## ZrTeFI (#1)
HSE06+D3 results
unit cell volume (Z = 4): 406.9 Å³